Computed values

Compound	Space group	Functional	Bulk modulus B0 [GPa]
BeAl₂SiN₄	Pc	r²SCAN	221
Sc₄CoGe₈	Pmm2	r²SCAN	90
MgCd2ZnO4	Imma	r²SCAN	161
Pd₄SnSe₈	F4̄3m	r²SCAN	46
Sc₃Au₃ZnSn₂	Amm2	PET-MAD-S 1.6 (machine-learned potential)	92
Mg₂GeSiN₄	Pc	r²SCAN	174
Cs2PtF6	P-3m1	r²SCAN	25
Mg₈S₆TeSe	I4̄2m	PET-MAD-S 1.6+D3(BJ) (machine-learned potential)	55
Bi₂Ge₃O₉	P6₃/m	rev-vdW-DF2	50
Ta₂CuCo₃Ni₂	Cmmm	MACE-MPA-0 (machine-learned potential)	232
SrIrAl	P4/nmm	r²SCAN	56
C₄H₂N₅O₆Rb	Pc	r²SCAN+rVV10	23